We ran DFT-r2SCAN on Na2PtH4 [I4/mmm] and found that its static-lattice bulk modulus is 26 GPa, its K(T = 0 K) is 23 GPa, its K(T = 300 K) is 21 GPa, its Cp(300 K) is 108.5 J/(mol K) and its specific heat (300 K) is 0.442 kJ/(kg K).
We ran a learned potential, quasi-harmonic to first order, at constant pressure, without any electrons' part, on a structure that the potential relaxed and DFT didn't on V3Co2BeN [Fd-3m] and found that its constant-pressure heat capacity at 300 K from a machine-learning potential is 144.9 J/(mol K).
We ran r2SCAN+rVV10 on CsMnUTe3 [Cmcm] and found that its energy above hull (E_hull) is 0.0 meV/atom, its cohesive energy per atom is 4.03 eV/atom, its density of states at the Fermi level is 0.25 per eV per atom, its Sommerfeld constant without mass enhancement is 3.48 mJ/(mol K²), its volumetric mass density is 6.05 g/cm3 and its formation enthalpy with spin-orbit coupling is -1.047 eV/atom.
We ran r2SCAN+rVV10 on Ba6GaBr5 [C2/m] and found that its energy above hull (E_hull) is 6 meV/atom, its cohesive energy per atom is 3.67 eV/atom, its density of states at the Fermi level is 0.40 per eV per atom, its Sommerfeld constant without mass enhancement is 11.3 mJ/(mol K²) and its volumetric mass density is 4.81 g/cm3.
When TaTe4 [P4/mcc] is calculated with PET-OMAD-S (machine-learned potential), the S at 298.15 K is 216.15 J/(mol K).
We ran DFT-r2SCAN on LaGaSi [Pmma] and found that its energy above hull (E_hull) is 13 meV/atom, its cohesive energy per atom is 4.61 eV/atom, its density of states at the Fermi level is 0.24 per eV per atom, its Sommerfeld constant without mass enhancement is 1.71 mJ/(mol K²) and its volumetric mass density is 5.81 g/cm3.
We ran r2SCAN+rVV10 on EuLu2Te4 [P2/m] and found that its energy above hull (E_hull) is 18 meV/atom, its cohesive energy per atom is 4.74 eV/atom, its density of states at the Fermi level is 0.12 per eV per atom, its Sommerfeld constant without mass enhancement is 2.03 mJ/(mol K²), its volumetric mass density is 7.06 g/cm3 and its formation enthalpy with spin-orbit coupling is -1.647 eV/atom.
When Y8As3Se4 [C2/m] is calculated with r2SCAN+rVV10, the energy above hull (E_hull) is 33 meV/atom, the cohesive energy per atom is 5.50 eV/atom, the density of states at the Fermi level is 0.39 per eV per atom, the Sommerfeld constant without mass enhancement is 13.8 mJ/(mol K²) and the volumetric mass density is 5.54 g/cm3.
We ran r2SCAN+rVV10 on Tl3NpSn2Te6 [C2/m] and found that its energy above hull (E_hull) is 34 meV/atom, its cohesive energy per atom is 3.34 eV/atom, its density of states at the Fermi level is 0.59 per eV per atom, its Sommerfeld constant without mass enhancement is 16.7 mJ/(mol K²), its volumetric mass density is 7.53 g/cm3 and its formation enthalpy with spin-orbit coupling is -0.476 eV/atom.
When Zr13Ti2 [P-1] is calculated with DFT-r2SCAN, the energy above hull (E_hull) is 19 meV/atom, the cohesive energy per atom is 5.54 eV/atom, the density of states at the Fermi level is 0.89 per eV per atom, the Sommerfeld constant without mass enhancement is 31.5 mJ/(mol K²) and the volumetric mass density is 6.33 g/cm3.
When Sr2NbN3 [C2/c] is calculated with DFT-r2SCAN, the equilibrium volume at 300 K is 17.90 Å³ per atom, the density ρ at T = 300 K is 4.80 g/cm3, the static-lattice bulk modulus is 77 GPa, the K(T = 0 K) is 75 GPa, the K(T = 300 K) is 73 GPa and the Cp(300 K) is 123.0 J/(mol K).
We ran r2SCAN+rVV10 on BiSbAs2 [R3m] and found that its energy above hull (E_hull) is 38 meV/atom, its cohesive energy per atom is 2.86 eV/atom, its density of states at the Fermi level is 0.16 per eV per atom, its Sommerfeld constant without mass enhancement is 1.48 mJ/(mol K²), its volumetric mass density is 7.09 g/cm3 and its formation enthalpy with spin-orbit coupling is 0.033 eV/atom.